First-principles data

K4IF3 (Pm-3m, no. 221)
functional: DFT-PBE
mean electronic relative permittivity: 2.127
long-wavelength refractive index (mean over directions): 1.458
birefringence (extraordinary less ordinary index): 0.000

Ca3Al (Fm-3m)
functional: DFT-r2SCAN
magnetic moment: 0.0 μB per atom

Bi2SeTe2, atomically thin sheet, bilayer, parallel stacking, Te over Bi
functional: DFT (LDA)
binding energy of the two layers: 0.223 J/m²

GaAl2P2As (I-4m2, no. 119)
functional: DFT-PBEsol
static dielectric constant: 12